Crystal, Symmetry, System, Theory, Remark, Result
Sr4Cu2Al3, #12, -, r2SCAN meta-GGA, -, plasma frequency 2.92 eV; rms Fermi velocity 4.02 ×10⁵ m/s; resistivity times mean free path 25.9 ×10⁻¹⁶ Ω m²; lowest plasma frequency 2.29 eV; highest plasma frequency 3.61 eV; resistivity times mean free path along best axis 20.4 ×10⁻¹⁶ Ω m²
Ba2MnSe3, #62, -, HSE06 hybrid DFT, -, electronic permittivity 5.31; refractive index 2.31; birefringence 0.030; reflectance below the gap 0.156; electronic polarisability 25.4 Å³ per formula unit
MnPd7, #225, -, r2SCAN meta-GGA, -, magnetisation 0.63 T; spin polarisation at Fermi level -56 %
alpha-trisilicon tetranitride, #159, "phosphorus at the silicon position, Wyckoff 6c, x = 0.09, y = 0.83, z = 0.29, in the chemical potential limit that most favors the defect", r2SCAN with HSE06 band edges, further charges may be stable, formation energy with Fermi level in mid gap 1.33 eV
rock-salt titanium(III) nitride, -, -, r2SCAN meta-GGA, -, vibrational free energy (50 K) 73 meV/atom; vibrational free energy (100 K) 73 meV/atom; vibrational free energy (200 K) 67 meV/atom; vibrational free energy (298 K) 55 meV/atom; vibrational free energy (600 K) -17 meV/atom; vibrational free energy (1000 K) -168 meV/atom
rock-salt yttrium(III) nitride, -, (001) in-plane biaxial strain of +1.5%, r2SCAN meta-GGA, -, "energy relative to the unstrained cell 7.341 meV/atom; mean in-plane stress, positive in tension 5.143 GPa"
Ca2PtZn7, #115, -, r2SCAN meta-GGA, "metallic, and in good metals electrons carry most of the heat", bulk over shear modulus 3.51; longitudinal sound speed 3.83 km/s; transverse sound speed 1.74 km/s; mean sound speed 1.96 km/s; Debye temperature 222 K; minimum lattice thermal conductivity 0.59 W/(m K)
KCdSb, #129, conduction-band electrons, HSE06 + spin-orbit coupling, -, Seebeck coefficient at 900 K (doping 1e+18 per cm³) -73 μV/K; Seebeck coefficient at 900 K (doping 1e+19 per cm³) -102 μV/K; Seebeck coefficient at 900 K (doping 1e+20 per cm³) -110 μV/K